DFT results

[DD-r²SCANH with spin-orbit coupling] InAlF4 (space group C2/c): calculated band gap = 4.28 eV
[DFT-HSE06] Cu2Ni3Ge2 (0001) surface (space group R-3m), t_film = 12.3 Å: calculated band gap = 0.00 eV
[DFT-HSE06] Nb2NiBi (space group P21/m): calculated band gap = 0.00 eV
[DFT-PBEsol] Zr11N12 (space group P-3m1): calculated band gap = 0.00 eV
[DFT-HSE06] CsAg4Cl7 (space group Immm): calculated band gap = 0.00 eV
[DFT-HSE06] Pd2AuIn4 (space group C2/m): calculated band gap = 0.00 eV
[DFT-HSE06] beta-NaLiSO4 (space group P31c): calculated band gap = 7.69 eV
[DFT-PBEsol] CePt2Al3 (space group P6/mmm), constrained to the CeNi2Al3 lattice: calculated band gap = 0.00 eV
[DFT-HSE06] BaCuO2 (space group Pnma): calculated band gap = 3.08 eV
[optB88-vdW] Pb4(BO3)2(SO4) (space group P21/c): calculated band gap = 2.98 eV [experiment: band gap 4.03 eV (monoclinic)]
[HSE12] CsIBr2 (space group R-3m): calculated band gap = 3.38 eV
[DFT-HSE06] C20H20CdN2O8 (space group P-1): calculated band gap = 2.63 eV
[DFT-r2SCAN] Pd5CuBi2 (space group Pmma): calculated band gap = 0.00 eV
[DFT-HSE06] La2CuScS5 (space group Pnma): calculated band gap = 1.35 eV
[DFT-HSE06] Al3B3Sb4As2 (space group P3m1), (0001) biaxial strain, ε = -2.4%: calculated band gap = 0.00 eV
[DFT-r2SCAN] Pa2MoSi2 (space group P4/mbm): calculated band gap = 0.00 eV
[DFT-PBEsol] Nb2Ir2GaBi (space group I-42d): calculated band gap = 0.41 eV
[DFT-PBEsol] TiNi4Al5 (space group P4/mmm), (110) surface, 4.0 Å film: calculated band gap = 0.00 eV
[r²SCAN+U] Mg2Cr2O7 (space group P-1): calculated band gap = 0.41 eV
[DFT-HSE06] KPuO2(CO3) (space group P63/mmc): calculated band gap = 4.54 eV
[DFT-HSE06] spinel Co3S4: calculated band gap = 1.58 eV
[TM] Cu2CdSiSe4 (space group Pmn21): calculated band gap = 0.58 eV
[DFT-HSE06] K2Li12Te7 (space group P-3): calculated band gap = 2.97 eV
[DFT-HSE06] MoGaAl (space group I41/amd): calculated band gap = 0.00 eV
[DFT-HSE06] YScO3 (space group Ibca): calculated band gap = 5.62 eV [experiment: YScO3 (amorphous): band gap 6.0 eV (film)]
[optB88-vdW] monoclinic ZrMo2O8 (space group C2/c), [001] axis strained by -2.25%, remaining dimensions unchanged: calculated band gap = 2.97 eV
[DFT-r2SCAN] UO3 (space group I41/amd): calculated band gap = 2.21 eV [experiment: UO3 (phase not stated): band gap 2.3 eV]
[HSE06+D3] Be4Po3Se (space group Pmn21): calculated band gap = 2.55 eV
[DFT-HSE06] GdAu3O6 (space group P63mc): calculated band gap = 3.11 eV
[DFT-r2SCAN] CaAs (10-10) surface (space group P-62m), t_film = 18.0 Å: calculated band gap = 0.00 eV
[DFT-HSE06] Mg2CdO3 (space group P-3m1): calculated band gap = 3.66 eV
[DFT-HSE06] Si0.933Tc0.067C (space group F-43m), random-alloy phase: calculated band gap = 0.73 eV